Simulation summary

Crystal; Theory; Magnetization M [μB/atom]
tetragonal Ni₃La₄O₁₀; r2SCAN+U; 0.24